{"compound": "TiGa", "space_group": "Pnma, no. 62", "method": "PET-MAD-S 1.6 (machine-learned potential)", "cell volume V (Z = 4) [Å³]": 126.2, "volume per atom [Å³]": 15.78}
{"compound": "In₄As₃Sb", "space_group": "R3m, no. 160", "method": "HSE", "cell volume V (hexagonal axes) [Å³]": 722.5, "number of formula units Z": 3, "volume per atom [Å³]": 30.10}
{"compound": "wurtzite SiGe", "method": "Tersoff (force field)", "volume of the conventional unit cell [Å³]": 85.09, "number of formula units Z": 2}
{"compound": "FeRuPt4Ni4", "space_group": "P4mm", "method": "MACE-MPA-0 (machine-learned potential)", "cell volume [Å³]": 133.8, "number of formula units Z": 1, "volume per atom [Å³]": 13.38}
{"compound": "AlPO4", "space_group": "I-4", "method": "GGA-PBEsol", "unit-cell volume [Å³]": 189.3, "number of atoms in the cell": 12}
{"compound": "Sn₂SiO₆", "space_group": "Pnma, no. 62", "method": "r²SCAN+rVV10", "cell volume V (36 atoms) [Å³]": 418.7, "volume per atom [Å³]": 11.63}
{"compound": "K2Na2SSe", "space_group": "P4mm", "method": "r²SCAN+SOC", "volume of the unit cell [Å³]": 163.8, "number of formula units Z": 1, "volume per atom [Å³]": 27.30}
{"compound": "BaCr₄O₆", "space_group": "P4/mmm, no. 123", "method": "r²SCAN", "conventional cell volume (11 atoms) [Å³]": 124.4, "volume per atom [Å³]": 11.31}
{"compound": "Cu₅ZnP", "space_group": "P4/mmm, no. 123", "method": "r²SCAN", "unit cell volume [Å³]": 87.99, "number of formula units Z": 1, "volume per atom [Å³]": 12.57}
{"compound": "cadmium metastannate", "space_group": "R-3c, no. 167", "method": "HSE", "cell volume (hexagonal axes) [Å³]": 370.2, "number of formula units Z": 6}
{"compound": "RbLiTa₂O₆", "space_group": "R32, no. 155", "method": "r²SCAN", "conventional cell volume (hexagonal axes) [Å³]": 374.2, "number of formula units Z": 3}
{"compound": "ThOs₂Al", "space_group": "R-3m, no. 166", "method": "r²SCAN", "unit cell volume (hexagonal axes, 36 atoms) [Å³]": 660.2, "volume per atom [Å³]": 18.34}